vdW-DF-cx run on HfTa2Te6 [No. 12] finished: volume of the conventional unit cell (18 atoms) = 481.1 Å³, volume per atom = 26.73 Å³
HSE06 run on Hf6PtAl2 [P-62m] finished: cell volume V = 182.7 Å³, number of formula units Z = 1
rev-vdW-DF2 run on CuIr2Pt [No. 123] finished: cell volume V (Z = 1) = 56.15 Å³
r²SCAN run on beta-O3W [No. 60] finished: cell volume = 430.9 Å³, number of formula units Z = 8, volume per atom = 13.47 Å³
EAM (force field) run on Co2CuNi [No. 119] finished: unit cell volume = 89.83 Å³, number of formula units Z = 2
r²SCAN run on Y3Pt4Al4 [Immm] finished: cell volume V (Z = 2) = 416.5 Å³
r2SCAN+rVV10 run on Na2Sc2HfSe6 [C2/m] finished: unit-cell volume (Z = 2) = 533.5 Å³, volume per atom = 24.25 Å³
r²SCAN run on AsCTi3 [No. 63] finished: unit cell volume (Z = 4) = 273.8 Å³
r2SCAN+U run on Be4Al5Mo3O16 [Pm] finished: unit cell volume (Z = 1) = 257.3 Å³
r2SCAN+rVV10 run on AgI4Sb [No. 63] finished: cell volume V (24 atoms) = 902.6 Å³, volume per atom = 37.61 Å³
LDA run on InGa2AlN2As2 [Pm] finished: cell volume = 135.3 Å³, number of formula units Z = 1
r²SCAN run on B2CSe [No. 122] finished: volume of the conventional unit cell = 157.6 Å³, number of formula units Z = 4
r2SCAN+U run on Zn2V4O9 [C2/c] finished: cell volume V = 619.8 Å³, number of atoms in the cell = 60, volume per atom = 10.33 Å³
PET-OMat-S (machine-learned potential) run on Fe [No. 217] finished: volume of the conventional unit cell (58 atoms) = 619.2 Å³
r2SCAN+U run on La3O6Ti [No. 36] finished: unit-cell volume = 646.0 Å³, number of formula units Z = 4
r2SCAN+rVV10 run on BrCu2IO4Ra4 [No. 10] finished: unit-cell volume (12 atoms) = 345.0 Å³, volume per atom = 28.75 Å³
GAM run on Hg5STe4 [No. 44] finished: unit cell volume = 741.2 Å³, number of formula units Z = 2, volume per atom = 37.06 Å³
PBEsol run on LiAgMoO4 [I-4] finished: cell volume V = 215.9 Å³, number of formula units Z = 2
HSE06+D3 run on Br [No. 217] finished: conventional cell volume (16 atoms) = 1051 Å³, volume per atom = 65.69 Å³
r²SCAN run on GeRu [No. 221] finished: unit-cell volume = 27.34 Å³, number of atoms in the cell = 2
MACE-MPA-0+D3(BJ) (machine-learned potential) run on SnSSe [P3m1] finished: conventional cell volume = 216.2 Å³, number of atoms in the cell = 9
MACE-MPA-0 (machine-learned potential) run on Cd2Pb2S3Se [No. 156] finished: unit cell volume = 251.5 Å³, number of atoms in the cell = 8
LDA run on Al3GeRu4 [No. 229] finished: unit cell volume (Z = 2) = 206.4 Å³
MACE-MPA-0 (machine-learned potential) run on Fe2Ni9Pt [No. 123] finished: cell volume (12 atoms) = 138.4 Å³